First-principles data

Crystal, Symmetry, Method, Superconducting energy gap [meV], Relative variation of the superconducting energy gap Δ [%], λL [nm], SC coherence length (ξ) [nm], Phonon-enhanced Sommerfeld coefficient [mJ/(K² mol of formula units)], N(EF) for both spins [per eV per atom]
ZrPtAl, "P-62m, #189", DFT (r2SCAN), 0.23, 62, 75, 210, 6.6, 0.60
Nb7B4C4, "Immm, #71", DFT (r2SCAN), 0.079, 240, 61, 1100, 9.5, 0.19
La4As3, "I-43d, #220", DFT (r2SCAN), 0.89, 25, 120, 27, 35, 1.12
La4Sb3, I-43d, DFT (r2SCAN), 0.41, 20, 120, 64, 33, 1.20
Heusler Ni2ZrIn, -, DFT (r2SCAN), 0.42, 55, 61, 110, 12, 0.79